Simulation summary

- CaMnSnBr6 (P-31c): r2SCAN+U+rVV10 unsigned quadrupole coupling constant (QCC) of Br 131 MHz, frequency of the uppermost Br NQR line 73.1 MHz
- Cs2TiTa6O18 (P-3m1): r2SCAN unsigned quadrupole coupling constant (QCC) of Ti 0.223 MHz, frequency of the uppermost Ti NQR line 0.048 MHz, Ta-site Vzz 4.56 ×10²¹ V/m², (Vxx − Vyy)/Vzz at the Ta site 0.44, unsigned quadrupole coupling constant (QCC) of Ta 350 MHz, frequency of the uppermost Ta NQR line 73.5 MHz
- NbPtGa (P-6m2): r2SCAN unsigned quadrupole coupling constant (QCC) of Ga 26.5 MHz, frequency of the uppermost Ga NQR line 13.3 MHz
- Cs2NaZrOF5 (I4mm): r2SCAN unsigned quadrupole coupling constant (QCC) of Na 1.69 MHz, frequency of the uppermost Na NQR line 0.844 MHz, Zr-site Vzz -10.7 ×10²¹ V/m², (Vxx − Vyy)/Vzz at the Zr site 0.00, unsigned quadrupole coupling constant (QCC) of Zr 45.6 MHz, frequency of the uppermost Zr NQR line 13.7 MHz
- manganese hydrazinium sulfate (P-1): r2SCAN+U+rVV10 unsigned quadrupole coupling constant (QCC) of S 0.882 MHz, frequency of the uppermost S NQR line 0.478 MHz
- RbEuPS4 (P21/m): r2SCAN+rVV10 unsigned quadrupole coupling constant (QCC) of Eu 197 MHz, frequency of the uppermost Eu NQR line 57.3 MHz, P-site Vzz 0.84 ×10²¹ V/m², (Vxx − Vyy)/Vzz at the P site 0.37
- Ta2FeCoIr2Zn2 (P-4m2): r2SCAN unsigned quadrupole coupling constant (QCC) of Zn 1.07 MHz, frequency of the uppermost Zn NQR line 0.309 MHz
- Pd6BiSb2 (P-62m): r2SCAN unsigned quadrupole coupling constant (QCC) of Sb 269 MHz, frequency of the uppermost Sb NQR line 80.8 MHz
- Ni2Pd4Zn (C2/m): r2SCAN unsigned quadrupole coupling constant (QCC) of Zn 4.34 MHz, frequency of the uppermost Zn NQR line 1.23 MHz
- C10H5ClF2N2OS (P-1): r2SCAN+rVV10 unsigned quadrupole coupling constant (QCC) of S 29.3 MHz, frequency of the uppermost S NQR line 15.9 MHz, Cl-site Vzz 37.2 ×10²¹ V/m², (Vxx − Vyy)/Vzz at the Cl site 0.02, unsigned quadrupole coupling constant (QCC) of Cl 73.5 MHz, frequency of the uppermost Cl NQR line 36.7 MHz
- melilite-type Eu2MgSi2O7: r2SCAN unsigned quadrupole coupling constant (QCC) of Mg 6.42 MHz, frequency of the uppermost Mg NQR line 1.93 MHz, Si-site Vzz 3.60 ×10²¹ V/m², (Vxx − Vyy)/Vzz at the Si site 0.68
- denningite-type CuMnTe4O10: r2SCAN+U unsigned quadrupole coupling constant (QCC) of Mn 27.3 MHz, frequency of the uppermost Mn NQR line 8.05 MHz, Te-site Vzz -49.2 ×10²¹ V/m², (Vxx − Vyy)/Vzz at the Te site 0.43